Crystal	Space group	Case	Functional	Result
Bi4Y2O8Te	P4/mmm	-	r2SCAN+rVV10, harmonic	ratio of the frequencies just above and just below the lowest phonon gap in r2SCAN (1 for a gapless spectrum) 1; phonon zero-point energy computed with the r2SCAN functional 48.9 meV per atom; r2SCAN vibrational entropy at 298 K 412 J/(mol K)
HfNbCSb	P-3m1	-	PBEsol+DMFT	electronic specific-heat coefficient γ 4.768 mJ/(mol K²)
ScNiCsS3	P2_1/m	-	r2SCAN+rVV10	energy above the convex hull 62 meV per atom; E_coh 4.67 eV per atom; total density of states (TDOS) at EF 0.25 per eV per atom; Sommerfeld parameter γ from the bare DOS at EF 3.54 mJ/(mol K²); mass per unit volume 3.73 g/cm^3
In2MgBaGe	Imm2	-	r2SCAN	energy above the convex hull 60 meV per atom; E_coh 2.96 eV per atom; total density of states (TDOS) at EF 0.27 per eV per atom; Sommerfeld parameter γ from the bare DOS at EF 3.15 mJ/(mol K²); mass per unit volume 5.59 g/cm^3
CdMgGe2P4	I-4	-	PBEsol	orientationally averaged electronic relative permittivity εr,∞ 11.05; isotropically averaged linear thermal expansion coefficient (TEC) at room temperature 4.191 ×10⁻⁶ K⁻¹; average Grüneisen parameter at room temperature 0.537; Cp at room temperature 176.56 J/(mol K); entropy at 298.15 K 226.96 J/(mol K); long-wavelength refractive index n∞ averaged over polarisation directions 3.325
RbCuHfSe2S	Cmcm	-	r2SCAN	constant-volume heat capacity at 50 K 60.6 J/(mol K); constant-volume heat capacity at 100 K 105.6 J/(mol K); constant-volume heat capacity at 200 K 135.0 J/(mol K); constant-volume heat capacity at 298 K 142.8 J/(mol K); constant-volume heat capacity at 600 K 147.6 J/(mol K); constant-volume heat capacity at 1000 K 148.8 J/(mol K)
CuPtCa	Imma	-	r2SCAN	energy above the convex hull 0.0 meV per atom; E_coh 4.58 eV per atom; total density of states (TDOS) at EF 0.26 per eV per atom; Sommerfeld parameter γ from the bare DOS at EF 1.86 mJ/(mol K²); mass per unit volume 9.47 g/cm^3; formation energy with SOC -0.678 eV per atom
Zr6FeAg2	P-62m	-	r2SCAN	energy above the convex hull 101 meV per atom; E_coh 4.95 eV per atom; total density of states (TDOS) at EF 0.96 per eV per atom; Sommerfeld parameter γ from the bare DOS at EF 20.34 mJ/(mol K²); mass per unit volume 7.41 g/cm^3
Au3Ga2	Pnma	-	r2SCAN	energy above the convex hull 0.0 meV per atom; E_coh 3.38 eV per atom; total density of states (TDOS) at EF 0.25 per eV per atom; Sommerfeld parameter γ from the bare DOS at EF 2.90 mJ/(mol K²); mass per unit volume 13.44 g/cm^3; formation energy with SOC -0.201 eV per atom
Be17Ca12O29	F-43m	-	r2SCAN	constant-volume heat capacity at 50 K 64 J/(mol K); constant-volume heat capacity at 100 K 290 J/(mol K); constant-volume heat capacity at 200 K 690 J/(mol K); constant-volume heat capacity at 298 K 945 J/(mol K); constant-volume heat capacity at 600 K 1270 J/(mol K); constant-volume heat capacity at 1000 K 1375 J/(mol K)
RhZrZn	P4/nmm	-	PBEsol+DMFT	electronic specific-heat coefficient γ 3.450 mJ/(mol K²)
Ba2Co5P4	C2/m	-	r2SCAN	energy above the convex hull 60 meV per atom; E_coh 4.47 eV per atom; total density of states (TDOS) at EF 0.46 per eV per atom; Sommerfeld parameter γ from the bare DOS at EF 11.8 mJ/(mol K²); mass per unit volume 6.29 g/cm^3
FeNi4Pt	C2/m	-	r2SCAN	energy above the convex hull 19 meV per atom; E_coh 4.97 eV per atom; total density of states (TDOS) at EF 0.59 per eV per atom; Sommerfeld parameter γ from the bare DOS at EF 8.28 mJ/(mol K²); mass per unit volume 11.55 g/cm^3; formation energy with SOC -0.141 eV per atom
orthorhombic Mo3Al2O12	-	-	r2SCAN	constant-volume heat capacity at 50 K 48 J/(mol K); constant-volume heat capacity at 100 K 126 J/(mol K); constant-volume heat capacity at 200 K 238 J/(mol K); constant-volume heat capacity at 298 K 299 J/(mol K); constant-volume heat capacity at 600 K 377 J/(mol K); constant-volume heat capacity at 1000 K 405 J/(mol K)
Ag5Ca6Si	Cmmm	-	r2SCAN	energy above the convex hull 42 meV per atom; E_coh 2.94 eV per atom; total density of states (TDOS) at EF 0.53 per eV per atom; Sommerfeld parameter γ from the bare DOS at EF 15.0 mJ/(mol K²); mass per unit volume 4.54 g/cm^3
Al3IrZr3	Cmcm	-	r2SCAN	energy above the convex hull 116 meV per atom; E_coh 5.66 eV per atom; total density of states (TDOS) at EF 0.57 per eV per atom; Sommerfeld parameter γ from the bare DOS at EF 9.31 mJ/(mol K²); mass per unit volume 6.98 g/cm^3; formation energy with SOC -0.658 eV per atom
CuTiHf4	P4/mmm	-	r2SCAN	energy above the convex hull 62 meV per atom; E_coh 5.69 eV per atom; total density of states (TDOS) at EF 0.79 per eV per atom; Sommerfeld parameter γ from the bare DOS at EF 11.22 mJ/(mol K²); mass per unit volume 11.54 g/cm^3; formation energy with SOC -0.024 eV per atom
Pd5Ag2Au4	P-1	-	r2SCAN	energy above the convex hull 0.0 meV per atom; E_coh 3.74 eV per atom; total density of states (TDOS) at EF 0.33 per eV per atom; Sommerfeld parameter γ from the bare DOS at EF 8.7 mJ/(mol K²); mass per unit volume 14.29 g/cm^3; formation energy with SOC -0.119 eV per atom
AlFeY	Amm2	-	r2SCAN	energy above the convex hull 50 meV per atom; E_coh 4.40 eV per atom; total density of states (TDOS) at EF 0.60 per eV per atom; Sommerfeld parameter γ from the bare DOS at EF 4.26 mJ/(mol K²); mass per unit volume 5.12 g/cm^3
Cs2VO(P2O7)	Pnma	-	r2SCAN+U	constant-volume heat capacity at 50 K 77 J/(mol K); constant-volume heat capacity at 100 K 124 J/(mol K); constant-volume heat capacity at 200 K 186 J/(mol K); constant-volume heat capacity at 298 K 225 J/(mol K); constant-volume heat capacity at 600 K 285 J/(mol K); constant-volume heat capacity at 1000 K 308 J/(mol K)
ZnCu2SiSe3S	Cm	-	r2SCAN	entropy of lattice vibrations at 50 K 32.8 J/(mol K); entropy of lattice vibrations at 100 K 93.6 J/(mol K); entropy of lattice vibrations at 200 K 194.4 J/(mol K); entropy of lattice vibrations at 298 K 264.8 J/(mol K); entropy of lattice vibrations at 600 K 397.6 J/(mol K); entropy of lattice vibrations at 1000 K 498.4 J/(mol K)
AuAgTi2	Pmm2	superlattice with a 1 + 1 repeat	PBEsol+DMFT	electronic specific-heat coefficient γ 30.540 mJ/(mol K²)
Al2ZrS5	I-4m2	-	PET-MAD, harmonic, at constant volume, on a structure that the potential relaxed and DFT didn't	MLIP harmonic CV(298 K) 173.6 J/(mol K)
TaCo3	P63/mmc	(0001) surface, 4.1 Å film	PBEsol+DMFT	electronic specific-heat coefficient γ 30.272 mJ/(mol K²)
Ta2Nb2C3	R3m	-	PBEsol+DMFT	electronic specific-heat coefficient γ 5.726 mJ/(mol K²)
GaNb3C2	P6_3/mmc	-	r2SCAN	energy above the convex hull 0.0 meV per atom; E_coh 6.87 eV per atom; total density of states (TDOS) at EF 0.26 per eV per atom; Sommerfeld parameter γ from the bare DOS at EF 3.66 mJ/(mol K²); mass per unit volume 7.73 g/cm^3
NiInHfSe3	Cmcm	-	r2SCAN	energy above the convex hull 117 meV per atom; E_coh 4.39 eV per atom; total density of states (TDOS) at EF 0.27 per eV per atom; Sommerfeld parameter γ from the bare DOS at EF 3.84 mJ/(mol K²); mass per unit volume 7.20 g/cm^3; formation energy with SOC -0.883 eV per atom
W3TeO12	P1	-	r2SCAN+U, harmonic, at constant volume	harmonic lattice specific heat at T = 298 K at the r²SCAN+U level 288 J/(mol K)
Co2RuIr2	P-3m1	-	r2SCAN	energy above the convex hull 62 meV per atom; E_coh 5.96 eV per atom; total density of states (TDOS) at EF 0.83 per eV per atom; Sommerfeld parameter γ from the bare DOS at EF 9.75 mJ/(mol K²); mass per unit volume 15.5 g/cm^3; formation energy with SOC 0.028 eV per atom
GaCu4Mn	Cmmm	-	r2SCAN	energy above the convex hull 40 meV per atom; E_coh 3.69 eV per atom; total density of states (TDOS) at EF 0.28 per eV per atom; Sommerfeld parameter γ from the bare DOS at EF 3.96 mJ/(mol K²); mass per unit volume 8.45 g/cm^3
AgNbS3	Cmcm	-	r2SCAN	energy above the convex hull 2 meV per atom; E_coh 4.43 eV per atom; total density of states (TDOS) at EF 0.02 per eV per atom; Sommerfeld parameter γ from the bare DOS at EF 0.30 mJ/(mol K²); mass per unit volume 5.28 g/cm^3
Ga2Pd3	I4/mmm	-	r2SCAN	energy above the convex hull 65 meV per atom; E_coh 4.18 eV per atom; total density of states (TDOS) at EF 0.31 per eV per atom; Sommerfeld parameter γ from the bare DOS at EF 3.65 mJ/(mol K²); mass per unit volume 10.47 g/cm^3